- Y3BiO7 (P-1), Y on Bi's site, site 1b at 0 0 0.5: DD-RSH-CAM (remark: further charges may be stable) (-/2-) level relative to the valence band maximum 1.83 eV, (-/2-) level's depth below the conduction band minimum 2.37 eV
- beta-Si$_{3}$N$_{4}$ (P6$_{3}$/m, #176), vacancy–Ge defect pair ($\mathrm{Vac_{N}}$–$\mathrm{Ge_{Si}}$): HSE06 hybrid DFT (-/2-) level relative to the valence band maximum 4.74 eV, (-/2-) level's depth below the conduction band minimum 1.03 eV, (2-/3-) level relative to the valence band maximum 4.78 eV, (2-/3-) level's depth below the conduction band minimum 0.99 eV
- Y2Hf2O5Se2 (I4/mmm), F on O's site, site 8g at 0 0.5 0.1: r2SCAN with HSE06 band edges (+/-) level relative to the valence band maximum 2.40 eV, (+/-) level's depth below the conduction band minimum 0.70 eV
- Si$_{0.3333}$O$_{0.6667}$ glass, Ga at the Si position ($\mathrm{Ga_{Si}}$), mean across sites: HSE06 hybrid DFT (remark: this method failed its lab check; a learned potential made the glass; HSE06 spreads holes too much in silica) (0/-) level relative to the valence band maximum 1.67 eV, (0/-) level's depth below the conduction band minimum 5.82 eV
- Ba$_{3}$Sc$_{4}$O$_{9}$ (R-3m, #166), Zr at the Sc position ($\mathrm{Zr_{Sc}}$), 6c site (0, 0, 0.16): DD-RSH-CAM (+/0) level relative to the valence band maximum 5.23 eV, (+/0) level's depth below the conduction band minimum 0.87 eV, (0/-) level relative to the valence band maximum 5.52 eV, (0/-) level's depth below the conduction band minimum 0.58 eV
- amorphous Al2O3, interstitial Ag, mean over sites: HSE06 hybrid DFT (remark: this method failed its lab check; a learned potential made the glass; often metastable) (3+/2+) level relative to the valence band maximum -0.10 eV, (3+/2+) level's depth below the conduction band minimum 5.56 eV
- Sn$_{0.3333}$O$_{0.6667}$ glass, Si at the Sn position ($\mathrm{Si_{Sn}}$), mean across sites: HSE06 hybrid DFT (remark: this method failed its lab check; a learned potential made the glass; only 1 of 6 sites gave a value) (0/-) level relative to the valence band maximum 3.42 eV, (0/-) level's depth below the conduction band minimum -1.00 eV, (-/2-) level relative to the valence band maximum 2.34 eV, (-/2-) level's depth below the conduction band minimum 0.07 eV
- Cu3POSe3 (Cm), interstitial H: r2SCAN with HSE06 band edges (+/-) level relative to the valence band maximum 0.59 eV, (+/-) level's depth below the conduction band minimum 0.68 eV
- A-La$_{2}$O$_{3}$, N–Hf defect pair ($\mathrm{N_{O}}$–$\mathrm{Hf_{La}}$): HSE06 hybrid DFT (remark: the host may rearrange around Hf_La–N_O(+6); Hf_La–N_O(+6) may not be converged; Hf_La–N_O(+5) may not be converged) (6+/5+) level relative to the valence band maximum 1.15 eV, (6+/5+) level's depth below the conduction band minimum 4.16 eV
- Sr$_{2}$BiV$_{3}$O$_{11}$ (P-1, #2), Si at the vanadium position ($\mathrm{Si_{V}}$), atomic position 2i: 0.37, 0.58, 0.24: r2SCAN with HSE06 band edges (remark: further charges may be stable) (0/-) level relative to the valence band maximum 1.26 eV, (0/-) level's depth below the conduction band minimum 2.79 eV
- AlN, Al vacancy defect ($\mathrm{Vac_{Al}}$): PBE0 (remark: v_Al can rearrange into a lower defect) (+/0) level relative to the valence band maximum 1.41 eV, (0/-) level relative to the valence band maximum 2.39 eV, (-/2-) level relative to the valence band maximum 2.77 eV, (2-/3-) level relative to the valence band maximum 3.22 eV
- monoclinic CaGa$_{2}$O$_{4}$, Ga vacancy defect ($\mathrm{Vac_{Ga}}$), site multiplicity 4, Wyckoff letter e, coordinates 0.3 0.1 0.89: HSE06 hybrid DFT (3+/+) level relative to the valence band maximum 1.50 eV, (3+/+) level's depth below the conduction band minimum 3.39 eV, (+/-) level relative to the valence band maximum 1.90 eV, (+/-) level's depth below the conduction band minimum 2.98 eV, (-/3-) level relative to the valence band maximum 2.94 eV, (-/3-) level's depth below the conduction band minimum 1.94 eV
- HgP$_{2}$ (P4$_{3}$2$_{1}$2, #96), Ge at the P position ($\mathrm{Ge_{P}}$), at (0.19, 0.71, 0.43) on the 8b Wyckoff position: r2SCAN with HSE06 band edges (0/-) level relative to the valence band maximum 0.45 eV, (0/-) level's depth below the conduction band minimum 1.37 eV
- SrCaNF (R3m, #160), N vacancy defect ($\mathrm{Vac_{N}}$): r2SCAN with HSE06 band edges (remark: further charges may be stable) (3+/2+) level relative to the valence band maximum 0.35 eV, (3+/2+) level's depth below the conduction band minimum 2.50 eV, (2+/+) level relative to the valence band maximum 1.53 eV, (2+/+) level's depth below the conduction band minimum 1.32 eV, (+/0) level relative to the valence band maximum 2.83 eV, (+/0) level's depth below the conduction band minimum 0.02 eV
- beta-Bi$_{2}$Ti$_{4}$O$_{11}$, Ti vacancy defect ($\mathrm{Vac_{Ti}}$), atomic position 4i: 0.12, 0, 0.53: HSE06 hybrid DFT (remark: further charges may be stable; By its imaginary polar vibration the perfect crystal would distort at 0 K, and these numbers are for the undistorted form) (2+/+) level relative to the valence band maximum 0.99 eV, (2+/+) level's depth below the conduction band minimum 2.53 eV, (+/0) level relative to the valence band maximum 1.02 eV, (+/0) level's depth below the conduction band minimum 2.51 eV, (0/4-) level relative to the valence band maximum 1.24 eV, (0/4-) level's depth below the conduction band minimum 2.28 eV
- YWN3 (C2/c), interstitial N: r2SCAN with HSE06 band edges (remark: further charges may be stable) (3+/+) level relative to the valence band maximum 0.95 eV, (3+/+) level's depth below the conduction band minimum 2.42 eV, (+/0) level relative to the valence band maximum 1.43 eV, (+/0) level's depth below the conduction band minimum 1.95 eV, (0/-) level relative to the valence band maximum 1.82 eV, (0/-) level's depth below the conduction band minimum 1.56 eV
- Ge, Sb–vacancy pair (E center) ($\mathrm{Vac_{Ge}}$–$\mathrm{Sb_{Ge}}$): HSE06 hybrid DFT (0/-) level relative to the valence band maximum 0.20 eV, (0/-) level's depth below the conduction band minimum 0.55 eV, (-/2-) level relative to the valence band maximum 0.36 eV, (-/2-) level's depth below the conduction band minimum 0.39 eV, (2-/3-) level relative to the valence band maximum 0.55 eV, (2-/3-) level's depth below the conduction band minimum 0.20 eV
- ordered In$_{0.75}$Al$_{0.25}$Sb (P-43m, #215), Mg at the In position ($\mathrm{Mg_{In}}$): r2SCAN+rVV10 with HSE06 band edges (0/-) level relative to the valence band maximum 0.02 eV, (0/-) level's depth below the conduction band minimum 0.81 eV
- Ag2O3 (Fdd2), C on O's site, site 16b at 0.02 0.33 0.12: HSE06 hybrid DFT (2+/+) level relative to the valence band maximum 0.59 eV, (2+/+) level's depth below the conduction band minimum 1.17 eV
- ordered Mg$_{0.125}$Zn$_{0.875}$O (Cm, #8), O vacancy defect ($\mathrm{Vac_{O}}$), on the 2a site, fractional coordinates 0.28, 0, 0.67: DD-RSH-CAM (remark: further charges may be stable) (2+/0) level relative to the valence band maximum 2.95 eV, (2+/0) level's depth below the conduction band minimum 1.42 eV
- kesterite Ag2ZnGeS4 (I-4), N on S's site: DD-RSH-CAM (0/-) level relative to the valence band maximum 0.99 eV, (0/-) level's depth below the conduction band minimum 1.68 eV
- CuAlTeS (Cc, #9), Te vacancy defect ($\mathrm{Vac_{Te}}$): r2SCAN with HSE06 band edges (2+/0) level relative to the valence band maximum 0.66 eV, (2+/0) level's depth below the conduction band minimum 1.82 eV, (0/-) level relative to the valence band maximum 1.22 eV, (0/-) level's depth below the conduction band minimum 1.26 eV
- Pr$_{4}$Ga$_{2}$O$_{9}$ (P2$_{1}$/c, #14), interstitial H ($\mathrm{H_{i}}$): DD-RSH-CAM (remark: 4f levels left out) (+/-) level relative to the valence band maximum 5.10 eV, (+/-) level's depth below the conduction band minimum 1.56 eV
- SnO (Pmn2$_{1}$, #31), interstitial H ($\mathrm{H_{i}}$): r2SCAN+rVV10 with HSE06 band edges (+/-) level relative to the valence band maximum 1.55 eV, (+/-) level's depth below the conduction band minimum 0.53 eV
- Ca$_{2}$ZnN$_{2}$ (I4/mmm, #139), Zn-on-N antisite defect ($\mathrm{Zn_{N}}$): HSE06 hybrid DFT (remark: further charges may be stable) (3+/+) level relative to the valence band maximum 0.57 eV, (3+/+) level's depth below the conduction band minimum 1.08 eV, (+/0) level relative to the valence band maximum 1.20 eV, (+/0) level's depth below the conduction band minimum 0.45 eV
- vacancy-ordered double perovskite Cs$_{2}$TeI$_{6}$, I vacancy defect ($\mathrm{Vac_{I}}$): DD-RSH-CAM (+/0) level relative to the valence band maximum 1.16 eV, (+/0) level's depth below the conduction band minimum 1.10 eV, (0/-) level relative to the valence band maximum 1.80 eV, (0/-) level's depth below the conduction band minimum 0.46 eV
- cubic Y2O3 (Ia-3), Zr on Y's site next to a vacancy of O: r2SCAN meta-GGA (remark: at or just beyond a band edge in HSE06) (2-/3-) level relative to the valence band maximum 5.10 eV
- PbTi$_{2}$O$_{6}$ (C2/m, #12), Ti-on-Pb antisite defect ($\mathrm{Ti_{Pb}}$): r2SCAN with HSE06 band edges (remark: further charges may be stable) (4+/0) level relative to the valence band maximum 1.21 eV, (4+/0) level's depth below the conduction band minimum 1.01 eV, (0/2-) level relative to the valence band maximum 1.85 eV, (0/2-) level's depth below the conduction band minimum 0.38 eV
- TlRe$_{3}$Se$_{4}$Cl$_{2}$ (P-1, #2), Cl vacancy defect ($\mathrm{Vac_{Cl}}$), atomic position 2i: 0.08, 0.92, 0.24: DD-RSH-CAM (+/0) level relative to the valence band maximum 1.32 eV, (+/0) level's depth below the conduction band minimum 1.11 eV
- beta-Ga$_{2}$O$_{3}$, Zn–Si defect pair ($\mathrm{Zn_{Ga}}$–$\mathrm{Si_{Ga}}$): PBE0 (+/0) level relative to the valence band maximum 1.10 eV
- BaGe$_{4}$O$_{9}$ (P321, #150), C at the O position ($\mathrm{C_{O}}$), 6g site at (0.25, 0.51, 0.33): HSE06 hybrid DFT (remark: further charges may be stable; The perfect crystal gains by a distortion that a defect or a carrier set off in another calculation, so it is probably unstable at 0 K, and these numbers are for the undistorted form) (4+/2+) level relative to the valence band maximum 2.21 eV, (4+/2+) level's depth below the conduction band minimum 3.05 eV, (2+/0) level relative to the valence band maximum 2.68 eV, (2+/0) level's depth below the conduction band minimum 2.58 eV, (0/-) level relative to the valence band maximum 4.19 eV, (0/-) level's depth below the conduction band minimum 1.07 eV
- IrP2 (P21/c), Ir vacancy: r2SCAN with HSE06 band edges (remark: further charges may be stable) (0/-) level relative to the valence band maximum 0.86 eV, (0/-) level's depth below the conduction band minimum 0.30 eV